Computed values

tetragonal RuNdSi in P4/nmm | r²SCAN | volume of the unit cell (6 atoms) 123.4 Å³ | volume per atom 20.57 Å³
AlTaO4 in I-4m2 | MACE-MPA-0 (machine-learned potential) | cell volume V 141.6 Å³ | number of formula units Z 2